Calculated properties

| Compound | Space group | Functional | Result |
|---|---|---|---|
| YHOSe | P2₁/m | OFR2 | unit cell volume (Z = 2) 130.3 Å³ |
| Nb₃S₅ | P1 | r2SCAN+rVV10 | unit cell volume 580.5 Å³; number of atoms in the cell 32 |
| Cu₃AgPt | Cm | GGA-PBEsol | unit cell volume (10 atoms) 133.4 Å³; volume per atom 13.34 Å³ |
| AgHCl3 | Pnma | GGA-PBEsol | unit cell volume (20 atoms) 421.4 Å³ |
| Ir4Ni4Ge3Si5 | Pm | GGA-PBEsol | unit cell volume 217.0 Å³; number of atoms in the cell 16; volume per atom 13.56 Å³ |
| CdCuNiY | R3m | r²SCAN | unit cell volume (hexagonal axes, Z = 3) 218.2 Å³ |
| Ru₄V₃Zr | Im3̄m | GGA-PBEsol | unit cell volume (16 atoms) 225.2 Å³ |
| Ga3AlP2As2 | Cm | PET-MAD-S 1.6 (machine-learned potential) | unit cell volume 345.0 Å³; number of formula units Z 2; volume per atom 21.56 Å³ |